formula & space group & system & functional & remark & result \\
\hline
cubic Mn4Ti3Sb & Im-3m & - & r²SCAN & - & ρ 6.68 g/cm^3; E_hull (compound itself excluded from the hull) 109 meV/atom; E_coh per atom 3.83 eV atom⁻¹; electronic density of states at the Fermi level N(EF) 0.95 per eV per atom \\
trigonal V10Si6N & P-31m & - & r²SCAN & - & rigidity modulus 142 GPa; Young's modulus 349 GPa; Poisson ratio 0.23; ρ 5.51 g/cm^3; bulk modulus of elasticity 214 GPa; A^U 0.02 \\
triclinic NiHg2CuF8 & P-1 & - & r2SCAN+U & - & magnitude of ms(Cu) with SOC 0.75 μ_B; magnitude of ms(Ni) with SOC 1.73 μ_B \\
orthorhombic Al6Fe5 & Immm & - & r²SCAN & - & rigidity modulus 79 GPa; Young's modulus 198 GPa \\
orthorhombic Ti3HfCN2 & Imm2 & - & HSE06 & doubtful: it includes the strain energy of another functional's geometry & formation energy per atom -1.34 eV atom⁻¹ \\
monoclinic AgS2O6F2 (silver(II) fluorosulfate) & P21/c & neutral F monovacancy, 4e (0.11, 0.08, 0.44), F-rich environment & r²SCAN & - & unrelaxed defect formation energy 3.91 eV; change in total magnetic moment -1 μ_B \\
monoclinic Zn24Se6S17 & Pm & - & HSE06 & - & calculated electronic band gap 2.76 eV \\
tetragonal Pd3Ni4V & I4/mmm & - & r²SCAN & - & magnetic polarization J 0.039 T; DOS spin polarization at EF -51 % \\
monoclinic Sn4AgCo & C2/c & 119Sn Mössbauer parameters & r²SCAN & - & mean IS (vs. CaSnO3 or SnO2) 2.40 mm/s \\
Ti6Ni16Ge7 & Fm-3m & - & r²SCAN & metallic, and in good metals electrons carry most of the heat & Pugh's ratio B/G 2.15; speed of longitudinal sound waves 6.32 km s⁻¹; vt 3.38 km s⁻¹; Debye-averaged speed of sound 3.78 km s⁻¹; Debye temperature θD 486 K; theoretical minimum κL 1.4 W/mK \\
trigonal barium silicide & P-3m1 & neutral K interstitial defect, 54 atoms per supercell & PBEsol & doubtful: the cells may differ in a second way, such as a distortion that only some of them made, so their differences needn't come from the stated change & DOS near EF (about ±0.4 eV) 0.363 states/eV per atom \\
orthorhombic CaGeO4 & Pmma & - & r²SCAN & - & formation energy per atom -1.88 eV atom⁻¹ \\
orthorhombic SnPtNb14 & Cmmm & - & r²SCAN & - & optical reflectivity R at 450 nm 53 %; optical reflectivity R at 550 nm 60 %; optical reflectivity R at 633 nm 64 %; optical reflectivity R at 650 nm 64 % \\
tetragonal Zn2AuPt3 & P4/mmm & - & r²SCAN & - & CIE L* 82; a* (CIELAB colour) -1; b* 6; C*ab 6 \\
C15 NbCr2 & Fd-3m & +1.2% uniaxial strain along [110] & AM05 & - & calculated electronic band gap 0.00 eV \\
Pm-3m HoMg(100) on P-4m2 AlGaAs2(001) [zincblende (100)] & - & - & r2SCAN+rVV10 & this method failed a lab check: work of separation & work of separation W_sep 2.43 J/m^2 \\
LaEuPt2 & Amm2 & - & r²SCAN & - & N(EF) including spin-orbit coupling 0.87 per eV per atom \\
orthorhombic InCu2Ca & Pnma & - & r²SCAN & - & abs(CQ) for Cu 24.1 MHz; frequency of the uppermost Cu NQR line 13.2 MHz; electric field gradient (EFG) Vzz at indium nuclei 14.5 ×10²¹ V/m²; indium electric field gradient (EFG) asymmetry parameter 0.17; abs(CQ) for In 271 MHz; frequency of the uppermost In NQR line 45.1 MHz \\
triclinic Cs2TeSe8 & P-1 & - & r2SCAN+rVV10 & - & E_hull 46 meV/atom; E_coh per atom 2.79 eV atom⁻¹; ρ 4.57 g/cm^3; SOC-corrected formation energy -0.456 eV atom⁻¹ \\
orthorhombic Ru2V & Immm & (100) plane strained biaxially by +1.6% & HSE06 & - & calculated electronic band gap 0.00 eV \\
Sr3In2P4 & Pnnm & In on P's site, site 4g at 0.25 0.83 0 & r2SCAN+rVV10 with HSE06 band edges & - & ZPL (h⁺ capture at q = -1) 0.73 eV; lattice reorganization energy λ (h⁺ capture, initial q = -1) 0.27 eV; mean phonon energy of the q → q + 1 hole-capture transition with q = -1 20 meV; lower bound to the Huang-Rhys S factor for hole capture at a centre in charge state -1 13.7; classical hole capture barrier (q = -1) 0.20 eV; luminescence peak if a centre of charge -1 captures a hole radiatively 0.46 eV \\
rhombohedral La8Ca4Te15 & R3m & spin-restricted & r2SCAN+rVV10 & - & formation energy per atom -1.71 eV atom⁻¹ \\
hexagonal Al3Ni2Y & P6/mmm & - & r²SCAN & - & Y 4d partial density of states at the Fermi level per eV per Y atom 0.57; Ni 3d partial density of states at the Fermi level per eV per Ni atom 0.56; Al 3p partial density of states at the Fermi level per eV per Al atom 0.32 \\
orthorhombic NbCa3N3 & Cmcm & - & r²SCAN & - & total (electronic + ionic) dielectric constant 19.1 \\
monoclinic Sc6C2NS2 & C2/m & - & r²SCAN & - & interband ε2 at 3 eV 6.5; interband ε2 at 5 eV 7.2 \\
tetragonal ZrO2(001) on a Ru(10-11) substrate & - & - & r2SCAN+rVV10 & an idealized interface; this method failed its lab check & inverse interfacial capacitance density including ionic relaxation 0.5 m²/F; ΔEOT in the static (relaxed-ion) limit 0.2 Å \\
monoclinic La5O2NS4 & C2/m & S monovacancy, Wyck. 4i, x/a = 0.34, y/b = 0, z/c = 0.76 & r2SCAN with HSE06 band edges & further charges may be stable & number of unpaired electrons (q = +2) 0.00; number of unpaired electrons (q = +1) 1; number of unpaired electrons (q = 0) 2 \\
orthorhombic TaNpKO6 & Imma & - & r²SCAN & - & E_hull 61 meV/atom; E_coh per atom 6.27 eV atom⁻¹; ρ 5.99 g/cm^3; SOC-corrected formation energy -2.948 eV atom⁻¹ \\
triclinic CuTa2O6 (copper(II) tantalate) & P-1 & - & r²SCAN & - & highest phonon frequency ω_max 904 1/cm; maximum ωLO(Γ) 904 1/cm; mean phonon frequency 377 1/cm; Debye temperature θD from the average phonon frequency 722 K; largest phonon DOS gap 17 1/cm; zero-point vibrational energy 70.0 meV/atom \\
H4SnNCl3 & R3 & - & LDA & - & lowest q = 0 optical phonon frequency ν_opt (minus sign if imaginary) 57.14 1/cm \\
hexagonal TaHfB4 & P6/mmm & (10-12) surface plane & r²SCAN & - & E_vac − EF 4.35 eV \\
tetragonal OsNaCl6 & P42/m & - & r2SCAN+rVV10 shifted to the HSE06 gap & - & ordinary refractive index at 589 nm 2.49; refractive index n in the crystallographic c direction at λ = 589 nm 2.35 \\